Li₂Ti₅Se₈ (No. 8) by DFT-r2SCAN → magnetic moment per formula unit 0.19 μB
LuOs₂Si (No. 166) by DFT-PBE → magnetic moment per formula unit 0.00 μB
FePtPdNi (No. 10) by DFT-PBEsol (remark: another spin order may be lower) → magnetic moment per formula unit 4.41 μB
ScTi₂Ir₂ (No. 139) by DFT-r2SCAN → magnetic moment per formula unit 0.00 μB